DFT results

With PBEsol, we obtain for tetragonal Ag2HgSiSe4 [No. 121] a volume of the conventional unit cell of 401.8 Å³ and a number of atoms in the cell of 16. Calculations on orthorhombic Cu2HgGeSe3Te [No. 39] with PET-MAD-S 1.6 (machine-learned potential) yield a volume of the conventional unit cell (Z = 4) of 786.9 Å³ and a volume per atom of 24.59 Å³. Calculations on orthorhombic Mn3Te [No. 63] with r2SCAN yield a volume of the conventional unit cell (16 atoms) of 292.3 Å³. Calculations on monoclinic NaCr(SO4)2 [No. 12] with r²SCAN+U yield a volume of the conventional unit cell (Z = 2) of 288.7 Å³. Calculations on TiFe6Ge6 [P6/mmm] with PBE yield a volume of the conventional unit cell (13 atoms) of 175.6 Å³. Calculations on tetragonal Rb2MnSnS4 [No. 121] with r2SCAN yield a volume of the conventional unit cell (Z = 2) of 432.3 Å³ and a volume per atom of 27.02 Å³. With PBE, we obtain for α-CsPbI3 [Pm-3m] a volume of the conventional unit cell of 263.1 Å³, a number of formula units Z of 1 and a volume per atom of 52.62 Å³. Calculations on orthorhombic Y2CrSbO7 [No. 74] with r²SCAN+U yield a volume of the conventional unit cell of 529.3 Å³ and a number of formula units Z of 4. With r2SCAN, we obtain for monoclinic Pd8BBi2 [No. 12] a volume of the conventional unit cell of 367.2 Å³ and a number of formula units Z of 2. With r²SCAN+rVV10, we obtain for tetragonal La10Al5Br4 [No. 140] a volume of the conventional unit cell (Z = 4) of 2243 Å³. With r2SCAN, we obtain for monoclinic MgSnAs2 [No. 8] a volume of the conventional unit cell (8 atoms) of 221.6 Å³. Calculations on tetragonal RuCoGa2 [No. 123] with HSE06 yield a volume of the conventional unit cell (Z = 1) of 50.19 Å³. Calculations on CrB-type CaSi [Cmcm] with PBEsol yield a volume of the conventional unit cell (Z = 4) of 184.2 Å³ and a volume per atom of 23.02 Å³. Calculations on monoclinic NiPt7Al4 [No. 6] with EAM (force field) (remark: doubtful: it relaxed to a cell whose proportions differ from the given one's by over 8%) yield a volume of the conventional unit cell (Z = 1) of 176.3 Å³ and a volume per atom of 14.70 Å³. With OFR2, we obtain for trigonal GeSe2 [No. 152] a volume of the conventional unit cell of 235.3 Å³ and a number of atoms in the cell of 9. Calculations on cubic Ir2ZnGe [No. 225] with PBEsol yield a volume of the conventional unit cell of 218.7 Å³ and a number of formula units Z of 4.